Calculated properties

thortveitite-type Cd$_2$V$_2$O$_7$ by DFT (PBEsol) → cell volume V 311.1 Å³, number of formula units Z 2, volume per atom 14.14 Å³
La2P [I41/amd] by DFT (PBEsol) → unit cell volume 387.2 Å³, number of atoms in the cell 12
NiRhAl$_2$ [P4/mmm] by DFT (LDA) → conventional cell volume 48.56 Å³, number of formula units Z 1
KGeAs [R3m] by PET-OMat-S (machine-learned potential) → volume of the unit cell (hexagonal axes, Z = 3) 255.5 Å³
rutile-type WO$_2$ by DFT (PBE) → volume of the conventional unit cell 67.43 Å³, number of formula units Z 2
B11 TiAu by DFT (LDA) → unit cell volume (4 atoms) 64.37 Å³
NiPtO$_2$ [R$\bar{3}$m] by DFT (r2SCAN) → volume of the conventional unit cell (hexagonal axes) 127.7 Å³, number of atoms in the cell 12
MgNiCuSn [F-43m] by rev-vdW-DF2 → cell volume 243.1 Å³, number of atoms in the cell 16